At the DFT (r2SCAN) level, Sc₂AsPO₆ [R3m] shows a conventional cell volume (hexagonal axes, Z = 3) of 431.2 Å³.
At the PET-OMat-S (machine-learned potential) level, hcp Er shows a volume of the conventional unit cell (2 atoms) of 61.86 Å³.
At the DFT (r2SCAN) level, Bi2S2Te [Immm] shows a unit-cell volume of 326.9 Å³ and a number of formula units Z of 2.
According to PET-MAD-S 1.6 (machine-learned potential), MoCo2B4 [Immm] has a conventional cell volume of 112.6 Å³, a number of formula units Z of 2 and a volume per atom of 8.044 Å³.
According to HSE06+D3, Fe₂SiO₄ [Pnma] (remark: D3 may have made this false) has a unit cell volume of 300.4 Å³ and a number of formula units Z of 4.
According to MACE-MPA-0 (machine-learned potential), Mg₂Sc [P6₃/mmc] has a unit cell volume (Z = 2) of 141.4 Å³.
According to optB86b-vdW, Cd₂HgZn₃Se₆ [P3m1] has a volume of the conventional unit cell (12 atoms) of 312.8 Å³ and a volume per atom of 26.07 Å³.
According to hybrid DFT (HSE06), GaAlSb₂ [Pmn2₁] has a unit cell volume of 233.1 Å³ and a number of formula units Z of 2.
According to DFT (r2SCAN), Mn₂Co [Pnma] has a conventional cell volume of 150.4 Å³, a number of formula units Z of 4 and a volume per atom of 12.53 Å³.
At the vdW-DF level, NaCaLaCl₆ [P3] shows a volume of the conventional unit cell (9 atoms) of 224.1 Å³.
According to r2SCAN+U+rVV10, WSeF₂ [Cmcm] has a cell volume of 612.5 Å³, a number of formula units Z of 8 and a volume per atom of 19.14 Å³.
According to DFT (PBE), Ta2BSe2 [P-3m1] has a cell volume V of 98.95 Å³, a number of formula units Z of 1 and a volume per atom of 19.79 Å³.
At the DFT (r2SCAN) level, TiMo3 [Immm] shows a cell volume V of 124.9 Å³, a number of atoms in the cell of 8 and a volume per atom of 15.61 Å³.
According to DFT (r2SCAN), Fr2PtH4 [I4/mmm] has a unit cell volume of 357.2 Å³, a number of atoms in the cell of 14 and a volume per atom of 25.52 Å³.
According to DFT (PBEsol), SrMg₂Rh [R3m] has a unit cell volume (hexagonal axes, 12 atoms) of 301.5 Å³ and a volume per atom of 25.12 Å³.
At the DFT (PBEsol) level, LiCu₂VSe₄ [P4̄2m] shows a conventional cell volume (Z = 1) of 184.7 Å³ and a volume per atom of 23.08 Å³.
At the hybrid DFT (HSE06) level, Al₇GaP₃As₄Sb [Pm] shows a volume of the unit cell of 363.3 Å³ and a number of atoms in the cell of 16.
At the GFN1-xTB (tight binding) level, Al₃GaAs₄ [P4̄3m] shows a unit cell volume of 177.8 Å³, a number of formula units Z of 1 and a volume per atom of 22.22 Å³.
At the hybrid DFT (HSE06) level, NaN₃ [C2/m] shows a unit-cell volume of 119.0 Å³ and a number of atoms in the cell of 8.
At the r2SCAN+U level, CrIrF6 [R-3] shows a volume of the conventional unit cell (hexagonal axes, Z = 3) of 283.7 Å³.
At the rev-vdW-DF2 level, ZrPt₂Se₅Te [Cm] shows a unit cell volume (18 atoms) of 434.1 Å³ and a volume per atom of 24.12 Å³.
According to DFT (PBE), Pb₄C₃Ge [P4̄3m] has a conventional cell volume of 178.4 Å³, a number of atoms in the cell of 8 and a volume per atom of 22.30 Å³.
According to PET-OMAD-S (machine-learned potential), A15 Mo3Si [Pm-3n] has a unit cell volume (8 atoms) of 114.8 Å³ and a volume per atom of 14.35 Å³.
According to DFT (PBEsol), A-type Y₂O₃ has a unit cell volume of 66.25 Å³ and a number of formula units Z of 1.
At the SevenNet-0 (machine-learned potential) level, Al₄Ni₃Ag [R3̄m] shows a volume of the conventional unit cell (hexagonal axes, 24 atoms) of 333.0 Å³ and a volume per atom of 13.88 Å³.
According to DFT (r2SCAN), Pu₂ClF₆ [Immm] has a unit cell volume of 275.0 Å³, a number of atoms in the cell of 18 and a volume per atom of 15.28 Å³.
At the optB88-vdW level, ScTiNi₄ [F4̄3m] shows a unit-cell volume of 313.1 Å³ and a number of formula units Z of 4.
According to DFT (PBEsol), Cd₂PCl₂ [C2/m] has a volume of the conventional unit cell of 474.5 Å³ and a number of formula units Z of 4.
At the hybrid DFT (HSE06) level, Au₂CuAl₃ [P3̄m1] shows a cell volume of 93.03 Å³ and a number of formula units Z of 1.
According to SG4, Ca₂AuGa₃ [Cm] has a unit cell volume of 248.0 Å³ and a number of atoms in the cell of 12.
According to PET-OMAD-S (machine-learned potential), In₃Ga₂N₅ [I4̄m2] has a unit cell volume of 275.3 Å³ and a number of formula units Z of 2.
According to DFT (PBEsol), Nb₄W [I4/m] has a unit cell volume (Z = 2) of 170.7 Å³.